Computed values

At the PET-MAD-S 1.6 (machine-learned potential) level, GeTiO4 in Pmmm shows a cell volume V (12 atoms) of 118.5 Å³ and a volume per atom of 9.877 Å³. At the HISS level, AsIrTe in #31 shows a unit cell volume of 120.8 Å³, a number of formula units Z of 2 and a volume per atom of 20.13 Å³. At the r2SCAN+SOC level, ordered Mg₀.₅Zn₀.₅SiSbAs in #5 shows a cell volume V (16 atoms) of 408.0 Å³ and a volume per atom of 25.50 Å³. According to DFT (r2SCAN), La₃NiPt₂Sn₂Zn in #38 has a cell volume V (18 atoms) of 407.7 Å³. According to hybrid DFT (HSE06), FeO₈Sn₂Ta in #71 (remark: not the ground state) has a volume of the unit cell (Z = 4) of 556.3 Å³. According to HSEsol, AsCs₅F₂S₄ in #38 has a unit cell volume of 845.5 Å³, a number of formula units Z of 2 and a volume per atom of 35.23 Å³. According to r2SCANh, CdCl₂GeP₂Sn in #156 has a cell volume (Z = 1) of 182.1 Å³. According to PET-OMAD-S (machine-learned potential), CuAu-ordered AlAs₂Ga in #115 has a cell volume V of 91.34 Å³ and a number of formula units Z of 1. At the DFT (r2SCAN) level, ordered HfRhGa₀.₅Al₀.₅ in #187 shows a volume of the unit cell of 98.85 Å³ and a number of atoms in the cell of 6. According to PBE+U, AgCr₂Na₃O₆ in #182 has a unit-cell volume of 330.0 Å³ and a number of atoms in the cell of 24. At the DFT (r2SCAN) level, Cl₆CsPdRb in #216 shows a unit cell volume (36 atoms) of 1037 Å³. At the DFT (PBEsol) level, Sc2Mn3Fe in R-3m shows a volume of the conventional unit cell (hexagonal axes) of 240.9 Å³, a number of atoms in the cell of 18 and a volume per atom of 13.38 Å³. At the PET-OMat-S (machine-learned potential) level, CsTaCl3 in P63/mmc shows a conventional cell volume (Z = 2) of 288.0 Å³ and a volume per atom of 28.80 Å³. At the PET-OMat-S (machine-learned potential) level, Cr3NiP4 in P-1 (remark: not the ground state) shows a volume of the conventional unit cell of 197.9 Å³ and a number of atoms in the cell of 16. According to DFT (r2SCAN), Li3TaS4 in Pmn21 has a conventional cell volume of 359.4 Å³ and a number of formula units Z of 2. At the DFT (r2SCAN) level, Bi₂Cl₁₃Mn₂Tl₃ in #8 shows a volume of the conventional unit cell of 1174 Å³, a number of atoms in the cell of 40 and a volume per atom of 29.34 Å³. According to DFT (r2SCAN), SrIrP in P213 has a volume of the conventional unit cell of 255.0 Å³, a number of formula units Z of 4 and a volume per atom of 21.25 Å³. According to DFT (PBEsol), Al₇AsSb₆ in #119 has a cell volume of 794.3 Å³, a number of atoms in the cell of 28 and a volume per atom of 28.37 Å³. At the DFT (PBEsol) level, Cu₂GeHgS₂Te₂ in #42 shows a conventional cell volume (32 atoms) of 756.2 Å³. According to r2SCAN+D3(BJ), HfV2C2 in Immm has a unit cell volume of 118.8 Å³ and a number of atoms in the cell of 10. According to r2SCAN0, Ca₇CdO₁₆ in #1 has a cell volume (24 atoms) of 293.8 Å³ and a volume per atom of 12.24 Å³. According to DFT (PBE), O₄SiTi in #119 (remark: doubtful: the cell's symmetry or starting geometry may have kept it from a lower structure) has a unit-cell volume (Z = 2) of 251.8 Å³. According to DFT (PBEsol), ZrAg5Sn2 in Pmm2 has a volume of the conventional unit cell of 150.6 Å³ and a number of formula units Z of 1. According to PBE+D3(BJ), hcp Sn in #194 has a volume of the conventional unit cell (2 atoms) of 53.05 Å³.